First-principles data

Calculations on Cmc21 SrBi2Ta2O9(100) on F-43m AlP(100) with r2SCAN+rVV10 with HSE06 band edges yield a VBO (film relative to the substrate) of -1.97 eV and a CBO (film relative to the substrate) of -0.50 eV.